Computed values

| Formula | Symmetry | Case | Theory | Result |
|---|---|---|---|---|
| Gd₃InO₆ | R-3, No. 148 | - | hybrid DFT (HSE06) | optical dielectric constant 3.75; index of refraction (n) 1.94; optical anisotropy Δn 0.025; sub-bandgap reflectance 0.102; electronic polarizability α_e 17.2 Å³ per formula unit |
| Mg₂Si | Fm-3m, No. 225 | ε_biax = -1% in the (111) plane | DFT-PBEsol | strain energy per atom 1.794 meV/atom; average in-plane stress (tensile positive) -1.381 GPa |
| monoclinic HfO₂ | - | V_O-Al_Hf associate | PBE0 | pairing energy (Al_Hf (q = 0) + V_O (q = +2) ⇌ (Al_Hf-V_O) (q = +2), energy released on pairing) 0.95 eV; pairing energy (Al_Hf (q = -1) + V_O (q = +2) ⇌ (Al_Hf-V_O) (q = +1), energy released on pairing) 1.26 eV; pairing energy (Al_Hf (q = -1) + V_O (q = +1) ⇌ (Al_Hf-V_O) (q = 0), energy released on pairing) 0.62 eV; pairing energy (Al_Hf (q = -1) + V_O (q = 0) ⇌ (Al_Hf-V_O) (q = -1), energy released on pairing) 0.06 eV; pairing energy (Al_Hf (q = -1) + V_O (q = -1) ⇌ (Al_Hf-V_O) (q = -2), energy released on pairing) -0.21 eV |
| Ba₄RhO₆ | R-3c, No. 167 | - | DFT (r2SCAN) | V_zz(Rh) -16.4 ×10²¹ V/m²; asymmetry parameter η of the Rh EFG tensor 0.27; V_zz(O) 10.4 ×10²¹ V/m²; asymmetry parameter η of the O EFG tensor 0.16; O quadrupolar coupling magnitude 6.46 MHz; max. NQR freq. (O) 1.93 MHz |
| Ca3MgGeN4 | Pnna | - | DFT (r2SCAN) | volume 14.3 Å³/atom |
| Zr₂VTe₄ | C2/m, No. 12 | (110) facet, film 11.2 angstroms in thickness | DFT (r2SCAN) | γ_surf 0.66 J m⁻² |
| Rb₂LaHgF₈ | P-1, No. 2 | - | DFT (r2SCAN) | energy above the ground-state hull 59 meV/atom; cohesive energy per atom 3.98 eV per atom; density ρ 5.09 g/cm^3; DFT+SOC formation energy -2.910 eV per atom |
| K3MnH5 | I4/mcm | - | DFT (r2SCAN) | energy above the ground-state hull 0.0 meV/atom; cohesive energy per atom 2.18 eV per atom; density ρ 1.79 g/cm^3 |